DFT results

B1 NdSe / r2SCAN+rVV10 / cell volume V (8 atoms): 211.1 Å³ / volume per atom: 26.39 Å³
Au₂Ir₂Te₅ [R3m] / r2SCAN+rVV10 / cell volume V (hexagonal axes, 27 atoms): 646.9 Å³
In2SnSTe2 [P3m1] / PET-MAD-S 1.6 (machine-learned potential) / cell volume V (Z = 1): 171.8 Å³
MgGa₂H₈ [P3̄m1] / r2SCAN+rVV10 / cell volume V (Z = 1): 132.4 Å³
Sc2Ni4ZnGe3 [P-4m2] / DFT-r2SCAN / cell volume V: 146.5 Å³ / number of atoms in the cell: 10
PtCoGeSi [Pmn2₁] / HSEsol+SOC / cell volume V (8 atoms): 107.9 Å³
SbTeBr [P2₁/m] / HSE06+D3(BJ) / cell volume V: 191.0 Å³ / number of atoms in the cell: 6 / volume per atom: 31.84 Å³
Zn₃As₂O₆ [Pbam] / DFT-r2SCAN / cell volume V: 689.9 Å³ / number of formula units Z: 4
HfZr2Ga5Bi2 [I4/mmm] / DFT-r2SCAN / cell volume V: 403.0 Å³ / number of atoms in the cell: 20
NbW₃Se₈ [Pm] / rev-vdW-DF2 / cell volume V (Z = 1): 253.1 Å³ / volume per atom: 21.09 Å³
AgNi₃Fe₂O₄(BO₃)₂ [Pbam] / r2SCAN+U / cell volume V (36 atoms): 354.6 Å³
Ta2ReMoP4 [Pmm2] / PET-OMAD-S (machine-learned potential) / cell volume V (Z = 1): 117.1 Å³